{"compound": "Pr7Pt3 intermetallic", "space_group": "P63mc", "method": "r²SCAN", "G-modulus [GPa]": 16, "elastic modulus (E) [GPa]": 45}
{"compound": "Ge2NbO8Y", "space_group": "I-4m2", "method": "GGA-PBEsol", "elastic Debye temperature θD [K]": 568.0}
{"compound": "Mn2SnO4 (manganese tin oxide)", "space_group": "Imma", "system": "T/K = 300", "method": "r2SCAN+U", "wavenumber below which vibrational modes carry 50% of the heat current [cm-1]": 58, "wavenumber below which vibrational modes carry 90% of the heat current [cm-1]": 142}
{"compound": "Ba5Bi2Sb (barium bismuth antimonide)", "space_group": "Pbam", "method": "r2SCAN+rVV10", "partial DOS of Ba 5d states at EF per eV and Ba atom": 0.11, "partial DOS of Bi 6s states at EF per eV and Bi atom": 0.001, "partial DOS of Bi 6p states at EF per eV and Bi atom": 0.011, "partial DOS of Sb 5s states at EF per eV and Sb atom": 0.015, "partial DOS of Sb 5p states at EF per eV and Sb atom": 0.037}
{"compound": "Zr2Mn3 intermetallic", "space_group": "Fdd2", "method": "r²SCAN", "ρ × λ (worst axis) [×10⁻¹⁶ Ω m²]": 30.9, "degree of spin polarization of the current [%]": 30}
{"compound": "Ca4PtGa3 intermetallic", "space_group": "Pmm2", "method": "PBEsol + spin-orbit coupling", "energy below which phonons contribute half of the electrical resistivity at 77 K [meV]": 7.9}
{"compound": "LaAs2 (lanthanum arsenide)", "space_group": "P21/c", "method": "r2SCAN+rVV10", "pressure shift rate of the highest-frequency vibrational mode [cm-1/GPa]": 2.7, "Grüneisen parameter of the highest-frequency mode": 0.79, "minimum of −∂ln ωi/∂ln V over modes with ωi ≥ 50 cm-1": 0.0, "B [GPa]": 68}
{"compound": "La2Rh3GeSi4", "space_group": "P-4m2", "method": "r²SCAN", "principal component of the electric field gradient at the lanthanum site [×10²¹ V/m²]": -5.65, "EFG asymmetry parameter η at the La site": 0.83, "magnitude of CQ(La) [MHz]": 28.2, "highest La NQR frequency [MHz]": 5.59, "principal component of the electric field gradient at the germanium site [×10²¹ V/m²]": -13.0, "EFG asymmetry parameter η at the Ge site": 0.00}